Computed values

According to r2SCAN, Tl₂PbZn₂S₄ (C2/m, monoclinic) has a cell volume V of 453.7 Å³ and a number of atoms in the cell of 18. According to r2SCAN, Pt (Fm-3m) has a unit cell volume of 61.32 Å³, a number of atoms in the cell of 4 and a volume per atom of 15.33 Å³. According to SevenNet-0 (machine-learned potential), CsNaHgF6 (P312) has a cell volume (Z = 1) of 200.6 Å³. According to PET-MAD-S 1.6 (machine-learned potential), ordered GaAs₀.₇₅P₀.₂₅ (P-43m, cubic) has a conventional cell volume of 177.3 Å³ and a number of atoms in the cell of 8. At the rev-vdW-DF2 level, tetraphosphorus triselenide (R-3m, rhombohedral) (remark: doubtful: it relaxed to a cell whose proportions differ from the given one's by over 8%) shows a unit-cell volume (hexagonal axes) of 418.2 Å³ and a number of atoms in the cell of 21. At the r2SCAN level, UPd2Ge2 (I4/mmm) shows a cell volume V of 185.2 Å³ and a number of atoms in the cell of 10. At the r²SCAN+U level, BaMn₂O(PO₄)₂ (C2, monoclinic) shows a volume of the unit cell (Z = 2) of 373.2 Å³. At the PBE level, TiCoIrAl (Pmmm, orthorhombic) shows a unit-cell volume of 54.28 Å³, a number of formula units Z of 1 and a volume per atom of 13.57 Å³. At the PBEsol level, NaLuAs₂O₆ (R3, rhombohedral) shows a unit cell volume (hexagonal axes) of 394.8 Å³ and a number of formula units Z of 3. According to PBEsol, WMoRuNi (Pmm2, orthorhombic) has a volume of the conventional unit cell of 54.88 Å³ and a number of atoms in the cell of 4. According to PET-MAD-S 1.6 (machine-learned potential), AlB2N2P (I-4m2) has a volume of the unit cell of 112.6 Å³ and a number of atoms in the cell of 12. According to r²SCAN+U, La₂NiCrO₆ (P-1, triclinic) has a conventional cell volume of 117.3 Å³ and a number of atoms in the cell of 10. According to vdW-DF2, monoclinic copper germanium sulfide has a unit-cell volume of 501.8 Å³ and a number of atoms in the cell of 24. According to vdW-DF2, SbB₇N₈ (Amm2, orthorhombic) has a conventional cell volume of 361.4 Å³ and a number of atoms in the cell of 32. According to PBEsol, aluminum antimonide (F-43m, cubic) has a volume of the unit cell of 233.4 Å³ and a number of atoms in the cell of 8. According to rVV10, GST124 (R-3m, rhombohedral) has a unit cell volume (hexagonal axes) of 663.9 Å³ and a number of formula units Z of 3. At the r²SCAN+rVV10 level, 4Hb-tantalum diselenide shows a unit cell volume (Z = 4) of 264.5 Å³. At the r²SCAN+rVV10 level, L21 Mn₂VGa shows a unit cell volume (16 atoms) of 218.4 Å³ and a volume per atom of 13.65 Å³. At the r²SCAN+rVV10 level, Fr2RhO3 (Cmcm) shows a unit-cell volume of 672.7 Å³ and a number of formula units Z of 4. According to r2SCAN, LiCaYF₆ (P-6, hexagonal) has a cell volume V of 104.4 Å³, a number of atoms in the cell of 9 and a volume per atom of 11.60 Å³. At the PBEsol level, Sc₄RhAu₂Ga (R-3m, rhombohedral) shows a unit-cell volume (hexagonal axes) of 435.2 Å³, a number of atoms in the cell of 24 and a volume per atom of 18.13 Å³. At the r²SCAN+rVV10 level, RbKCuP (Pbcm, orthorhombic) shows a conventional cell volume of 430.9 Å³, a number of atoms in the cell of 16 and a volume per atom of 26.93 Å³. According to r²SCAN+U, Na₇Cr₂Cl₁₁ (C2, monoclinic) has a conventional cell volume of 954.8 Å³ and a number of atoms in the cell of 40. At the PBEsol level, Ti₂Pt₂NiCuZn₂ (P-4m2, tetragonal) shows a unit-cell volume of 109.7 Å³, a number of atoms in the cell of 8 and a volume per atom of 13.71 Å³. At the r²SCAN+rVV10 level, Cs₂AuBrCl₆ (C2/m, monoclinic) shows a unit cell volume (Z = 2) of 651.2 Å³ and a volume per atom of 32.56 Å³. According to HSE06+D3(BJ), Mo2ZrVSe8 (Pmm2) has a cell volume (12 atoms) of 237.9 Å³. At the RPBE level, PbCu₂O₂ (C2/c, monoclinic) shows a volume of the conventional unit cell (Z = 4) of 334.6 Å³. At the r2SCAN level, Mn₉Fe₁₁Ge₁₂ (P-62m, hexagonal) shows a unit cell volume of 431.0 Å³ and a number of formula units Z of 1. According to MACE-MPA-0 (machine-learned potential), B2 AgMg (Pm-3m) has a cell volume of 36.99 Å³, a number of formula units Z of 1 and a volume per atom of 18.50 Å³. At the r2SCAN level, diamond-cubic germanium shows a unit cell volume of 183.4 Å³ and a number of atoms in the cell of 8. At the SevenNet-0 (machine-learned potential) level, HgBa₂Ca₂Zn₃O₈ (P4/mmm, tetragonal) shows a cell volume V of 250.5 Å³ and a number of formula units Z of 1. At the PET-OMAD-S+D3(BJ) (machine-learned potential) level, SiSeS (I2₁2₁2₁, orthorhombic) (remark: doubtful: it relaxed to a cell whose proportions differ from the given one's by over 8%) shows a volume of the conventional unit cell (Z = 4) of 260.8 Å³.